{"compound": "MgAuAl", "space_group": "Pnma", "method": "r²SCAN", "modulus of elasticity in shear [GPa]": 32.2, "modulus of elasticity [GPa]": 86.7, "Poisson's ratio": 0.35, "density [g/cc]": 7.64, "bulk modulus of elasticity [GPa]": 92.7, "universal anisotropy index (5G_V/GR + KV/KR − 6)": 0.89}
{"compound": "NaAuGe", "space_group": "Imm2", "method": "r²SCAN", "modulus of elasticity in shear [GPa]": 24.4, "modulus of elasticity [GPa]": 64.6, "Poisson's ratio": 0.32, "density [g/cc]": 8.04, "bulk modulus of elasticity [GPa]": 58.9, "universal anisotropy index (5G_V/GR + KV/KR − 6)": 0.34}
{"compound": "Ca2P2O7·2H2O", "space_group": "P-1", "method": "r²SCAN", "modulus of elasticity in shear [GPa]": 29.2, "modulus of elasticity [GPa]": 73.3, "Poisson's ratio": 0.26, "density [g/cc]": 2.58, "bulk modulus of elasticity [GPa]": 48.5, "universal anisotropy index (5G_V/GR + KV/KR − 6)": 0.71, "measured": "density = 2.51 g/cm³ (triclinic)"}
{"compound": "CrMn3", "space_group": "P4/mmm", "method": "r²SCAN", "modulus of elasticity in shear [GPa]": 55.8, "modulus of elasticity [GPa]": 137, "Poisson's ratio": 0.22, "density [g/cc]": 6.17, "bulk modulus of elasticity [GPa]": 82.2, "universal anisotropy index (5G_V/GR + KV/KR − 6)": 2.1}
{"compound": "MnVO4", "space_group": "Imma", "method": "r2SCAN+U", "modulus of elasticity in shear [GPa]": 71.9, "modulus of elasticity [GPa]": 182, "Poisson's ratio": 0.27, "density [g/cc]": 4.46, "bulk modulus of elasticity [GPa]": 105, "universal anisotropy index (5G_V/GR + KV/KR − 6)": 2.4}
{"compound": "Ti4Ta2C5", "space_group": "C2/m", "method": "r²SCAN", "modulus of elasticity in shear [GPa]": 170, "modulus of elasticity [GPa]": 410}
{"compound": "Ru2GaSb", "space_group": "Fm-3m", "method": "r²SCAN", "modulus of elasticity in shear [GPa]": 73.8, "modulus of elasticity [GPa]": 198, "Poisson's ratio": 0.34, "density [g/cc]": 10.8, "bulk modulus of elasticity [GPa]": 209, "universal anisotropy index (5G_V/GR + KV/KR − 6)": 0.94}
{"compound": "Y3IrGa3Ge2", "space_group": "P-62m", "method": "r²SCAN", "modulus of elasticity in shear [GPa]": 64.6, "modulus of elasticity [GPa]": 159, "Poisson's ratio": 0.23, "density [g/cc]": 7.66, "bulk modulus of elasticity [GPa]": 98.2, "universal anisotropy index (5G_V/GR + KV/KR − 6)": 0.43}
{"compound": "TaMoB", "space_group": "Cmcm", "method": "r²SCAN", "modulus of elasticity in shear [GPa]": 178, "modulus of elasticity [GPa]": 442, "Poisson's ratio": 0.24, "density [g/cc]": 12.5, "bulk modulus of elasticity [GPa]": 287, "universal anisotropy index (5G_V/GR + KV/KR − 6)": 0.03}
{"compound": "Hf3ZrAg2", "space_group": "P4mm", "method": "r²SCAN", "modulus of elasticity in shear [GPa]": 53.3, "modulus of elasticity [GPa]": 139, "Poisson's ratio": 0.30, "density [g/cc]": 11.3, "bulk modulus of elasticity [GPa]": 117, "universal anisotropy index (5G_V/GR + KV/KR − 6)": 0.73}
{"compound": "CaLaBiTe", "space_group": "R3m", "method": "r2SCAN+rVV10", "modulus of elasticity in shear [GPa]": 26.7, "modulus of elasticity [GPa]": 66.7, "Poisson's ratio": 0.25, "density [g/cc]": 6.19, "bulk modulus of elasticity [GPa]": 44.0, "universal anisotropy index (5G_V/GR + KV/KR − 6)": 0.77}
{"compound": "TaPd7", "space_group": "I4/mmm", "method": "r²SCAN", "modulus of elasticity in shear [GPa]": 78.4, "modulus of elasticity [GPa]": 208, "Poisson's ratio": 0.33, "density [g/cc]": 12.7, "bulk modulus of elasticity [GPa]": 198, "universal anisotropy index (5G_V/GR + KV/KR − 6)": 0.48}